Computed values

compound & space group & theory & result \\
\hline
PbHgSeTe & P3m1 & GGA-PBE & cell volume (Z = 1) 152.8 Å³; volume per atom 38.21 Å³ \\
Ca₃Cd₂Sb₄ & C2/m & GAM & cell volume 529.5 Å³; number of atoms in the cell 18 \\
K₂TaNbO₆ & Pm & GGA-PBEsol & cell volume 127.5 Å³; number of atoms in the cell 10 \\
Nb₃MoCN₂ & Imm2 & GGA-PBEsol & cell volume (Z = 2) 162.4 Å³; volume per atom 11.60 Å³ \\
Zr₃ZnN & Cmcm & GGA-PBE & cell volume 344.2 Å³; number of atoms in the cell 20 \\
MgZn₂Te₃ & Imm2 & r²SCAN & cell volume 362.8 Å³; number of formula units Z 2 \\
Bi₃SbS₆ & P2₁ & r2SCAN+rVV10 & cell volume (20 atoms) 511.6 Å³ \\
TlInCl2 & P21/m & r2SCAN+rVV10 & cell volume (Z = 2) 231.9 Å³ \\
Li₂PtSb & F4̄3m & r²SCAN & cell volume 251.1 Å³; number of formula units Z 4 \\
KAg2PS4 & I-42m & HSE06+D3 & cell volume (16 atoms) 344.8 Å³ \\
S & P3121 & PET-MAD-S 1.6+D3(BJ) (machine-learned potential) & cell volume 74.74 Å³; number of atoms in the cell 3 \\
CdZnSe₂ & R3m & PBEsol+D3(BJ) & cell volume (hexagonal axes) 298.4 Å³; number of atoms in the cell 12 \\
BiFeTa2O8 & Cm & GGA-PBEsol & cell volume 304.5 Å³; number of formula units Z 2 \\
NbV₃Ni₈ & Immm & r2SCAN+SOC & cell volume (24 atoms) 281.5 Å³ \\
Ge₂Sn₃O₁₀ & Cmmm & MACE-MPA-0 (machine-learned potential) & cell volume 683.0 Å³; number of formula units Z 4 \\
Sc₂SiTe₅ & C2/m & r2SCAN+rVV10 & cell volume 966.4 Å³; number of atoms in the cell 32 \\
La₆AlPb & P4/mmm & r²SCAN & cell volume 255.8 Å³; number of atoms in the cell 8 \\
In5P2AsSb2 & R3m & GGA-PBEsol & cell volume (hexagonal axes, 30 atoms) 884.7 Å³ \\
Ir3Zn2Ga & Cmmm & SevenNet-0 (machine-learned potential) & cell volume 338.2 Å³; number of formula units Z 4 \\
wurtzite AlP & P63mc & revPBE+D3(BJ) & cell volume 79.94 Å³; number of formula units Z 2 \\
Ga2O3 & R-3 & GGA-PBEsol & cell volume (hexagonal axes) 306.0 Å³; number of atoms in the cell 30; volume per atom 10.20 Å³ \\
Cr4GaInC2 & P-6m2 & LDA & cell volume (8 atoms) 89.61 Å³ \\
NaTaTe₂ & P2₁/m & r2SCAN+rVV10 & cell volume 199.4 Å³; number of atoms in the cell 8 \\
Cu₃P & P3̄m1 & SevenNet-l3i5 (machine-learned potential) & cell volume (8 atoms) 102.0 Å³; volume per atom 12.75 Å³ \\
KAgC₂N₂ & R3̄m & GGA-PBEsol & cell volume (hexagonal axes, 18 atoms) 422.5 Å³; volume per atom 23.47 Å³ \\
RbYO₂ & R3̄m & GGA-PBEsol & cell volume (hexagonal axes, 12 atoms) 200.8 Å³ \\
Ru₂CuAl₃ & P4/mmm & PET-OMat-S (machine-learned potential) & cell volume 81.06 Å³; number of atoms in the cell 6; volume per atom 13.51 Å³ \\
RbKPtH₂ & R3m & r²SCAN & cell volume (hexagonal axes, 15 atoms) 401.9 Å³ \\
Zr₃MoN₅ & Cmcm & r²SCAN & cell volume (Z = 4) 424.1 Å³ \\
BaY₂ZnO₅ & Pnma & r²SCAN & cell volume 497.9 Å³; number of atoms in the cell 36; volume per atom 13.83 Å³ \\
Ba₄Ga₃Ge & Pmm2 & GGA-PBEsol & cell volume (Z = 1) 264.1 Å³ \\
Na₃AuS₂ & R3̄c & PET-OMat-S (machine-learned potential) & cell volume (hexagonal axes, Z = 6) 865.3 Å³ \\